First-principles data

YbV31C31H (C2/m, monoclinic) by DFT-r2SCAN → cell volume (128 atoms) 1157 Å³
MgHg3S4 (P-43m) by r2SCAN+rVV10 → conventional cell volume (8 atoms) 198.2 Å³
ordered In0.25Ga0.25Al0.5N (P-42m, tetragonal) by SevenNet-l3i5 (machine-learned potential) → unit cell volume (8 atoms) 96.77 Å³, volume per atom 12.10 Å³
sodium thioarsenite (P213, cubic) by DFT-r2SCAN → volume of the conventional unit cell (28 atoms) 617.1 Å³
AgV2O5 (Pmmn) by r2SCAN+U → cell volume 198.6 Å³, number of atoms in the cell 16, volume per atom 12.41 Å³
In4PN3 (P-43m, cubic) by DFT-PBEsol → unit cell volume 140.8 Å³, number of atoms in the cell 8
Nb2Si3C5 (I-4m2, tetragonal) by DFT-PBEsol → volume of the conventional unit cell 235.3 Å³, number of formula units Z 2
Na2PbNiF6 (C2/m, monoclinic) by r2SCAN+U → conventional cell volume (20 atoms) 286.4 Å³, volume per atom 14.32 Å³
Ba2Sb2S5 (P21/c, monoclinic) by DFT (LDA) → conventional cell volume (Z = 2) 472.5 Å³, volume per atom 26.25 Å³
fergusonite LaNbO4 (C2/c) by PET-OMAD-S (machine-learned potential) → unit cell volume (Z = 4) 335.1 Å³
tetragonal silicon disulfide (I-42d, tetragonal) by PET-MAD-S 1.6 (machine-learned potential) → conventional cell volume 268.3 Å³, number of formula units Z 4, volume per atom 22.36 Å³
ilmenite-type calcium metaplumbate by DFT-r2SCAN → conventional cell volume (hexagonal axes) 433.7 Å³, number of atoms in the cell 30, volume per atom 14.46 Å³
Ba2OsO5 (P4/mmm, tetragonal) by DFT-r2SCAN → cell volume 135.4 Å³, number of atoms in the cell 8
Li2CaSiO4 (I-42m) by PET-MAD-S 1.6 (machine-learned potential) → conventional cell volume (Z = 2) 163.0 Å³
Fe7Co (P2/m) by DFT-PBEsol → unit cell volume (8 atoms) 87.30 Å³, volume per atom 10.91 Å³
zinc-blende GaSb (F-43m) by revPBE → unit cell volume 245.6 Å³, number of formula units Z 4
Zr2MoPd (P4/mmm) by MACE-MPA-0 (machine-learned potential) → unit cell volume (4 atoms) 74.18 Å³, volume per atom 18.55 Å³
Sc6WN8 (R3m, rhombohedral) by DFT-r2SCAN → unit cell volume (hexagonal axes, Z = 3) 533.2 Å³
LaReSi (P4/nmm, tetragonal) by DFT-PBEsol → volume of the unit cell (Z = 2) 124.7 Å³, volume per atom 20.79 Å³
Mg6ZrSn (Amm2) by DFT-PBEsol → volume of the conventional unit cell (Z = 2) 350.0 Å³
Cs2PbCl4Br2 (I4/mmm) by DFT-r2SCAN → unit cell volume (Z = 2) 619.3 Å³
MgNb2Ni3 (P4/mmm) by DFT-r2SCAN → unit-cell volume (Z = 1) 83.36 Å³
tungsten diarsenide (P-6m2, hexagonal) by DFT-PBEsol → unit cell volume 56.37 Å³, number of atoms in the cell 3
CaNiIrGe2 (I-4m2, tetragonal) by DFT-r2SCAN → unit cell volume 172.1 Å³, number of atoms in the cell 10
ordered Mg0.25Hg0.75Te (P-43m, cubic) by TPSS → cell volume 288.3 Å³, number of atoms in the cell 8, volume per atom 36.04 Å³
lithium metaborate (I-42d, tetragonal) by BEEF-vdW → volume of the conventional unit cell (16 atoms) 117.4 Å³, volume per atom 7.340 Å³
pyrite-type silicon diarsenide (Pa-3, cubic) by DFT-r2SCAN → unit cell volume (Z = 4) 222.2 Å³
SnSiGe3O9 (C2, monoclinic) by DFT-r2SCAN → unit cell volume 344.6 Å³, number of atoms in the cell 28
Fe5CoNi2 (I4/mmm) by MEAM (force field) → volume of the conventional unit cell (Z = 2) 185.4 Å³
Na2Co(SeO4)2 (P-1, triclinic) by r2SCAN+U → cell volume V 178.4 Å³, number of atoms in the cell 13
LiI (Fm-3m) by DFT-HSE06 → conventional cell volume (8 atoms) 216.3 Å³
Sc3Au2Sn (Cmmm, orthorhombic) by DFT-r2SCAN → cell volume 245.3 Å³, number of atoms in the cell 12